RhPt3Zn (space group Cmcm)
functional: r2SCAN
interband ε2 (3 eV): 15
interband ε2 (5 eV): 4.7

BaAg2GaTe4 (space group I-42m)
functional: r²SCAN+rVV10
interband ε2 (3 eV): 6.1
interband ε2 (5 eV): 9.9

CaMgSi2 (space group Pnma)
functional: r2SCAN
interband ε2 (0.5 eV): 46
interband ε2 (0.75 eV): 32
interband ε2 (1 eV): 20
interband ε2 (1.25 eV): 14
interband ε2 (1.5 eV): 11
interband ε2 (2 eV): 12

Sc2GeP (space group R-3m)
functional: r2SCAN
interband ε2 (3 eV): 13
interband ε2 (5 eV): 7.9

Hf5Ga2Sb (space group I4/mcm)
functional: r2SCAN
interband ε2 (3 eV): 13
interband ε2 (5 eV): 11

Sr2Mg15Zn2 (space group R-3m)
functional: r2SCAN
interband ε2 (0.5 eV): 120
interband ε2 (0.75 eV): 66
interband ε2 (1 eV): 53
interband ε2 (1.25 eV): 44
interband ε2 (1.5 eV): 33
interband ε2 (2 eV): 16

Zr6CoPt2 (space group Amm2)
functional: r2SCAN
interband ε2 (3 eV): 16
interband ε2 (5 eV): 11

UIrGa5 (space group P4/mmm)
functional: r2SCAN
interband ε2 (3 eV): 17
interband ε2 (5 eV): 12

La4OsRhCl2 (space group P2/m)
functional: r²SCAN+rVV10
interband ε2 (0.5 eV): 8.9
interband ε2 (0.75 eV): 18
interband ε2 (1 eV): 12
interband ε2 (1.25 eV): 5.9
interband ε2 (1.5 eV): 5.8
interband ε2 (2 eV): 9.6

BaAu2P (space group I-4m2)
functional: r²SCAN+rVV10
interband ε2 (0.5 eV): 6.4
interband ε2 (0.75 eV): 5.0
interband ε2 (1 eV): 4.9
interband ε2 (1.25 eV): 5.2
interband ε2 (1.5 eV): 6.5
interband ε2 (2 eV): 3.9

MoGaGe (space group Fdd2)
functional: r2SCAN
interband ε2 (0.5 eV): 5.0
interband ε2 (0.75 eV): 4.5
interband ε2 (1 eV): 5.8
interband ε2 (1.25 eV): 9.7
interband ε2 (1.5 eV): 21
interband ε2 (2 eV): 22

Hf4AlAs (space group I422)
functional: r2SCAN
interband ε2 (3 eV): 15
interband ε2 (5 eV): 8.9

La4Sc (space group I4/mmm)
functional: r2SCAN
interband ε2 (3 eV): 8.9
interband ε2 (5 eV): 3.2

Sc2Sn (space group P6_3/mmc)
functional: r2SCAN
interband ε2 (0.5 eV): 26
interband ε2 (0.75 eV): 30
interband ε2 (1 eV): 19
interband ε2 (1.25 eV): 17
interband ε2 (1.5 eV): 18
interband ε2 (2 eV): 18

Ti4Sb2P (space group Pbam)
functional: r2SCAN
interband ε2 (3 eV): 12
interband ε2 (5 eV): 10

V3C (space group Pmmn)
functional: r2SCAN
interband ε2 (3 eV): 24
interband ε2 (5 eV): 9.7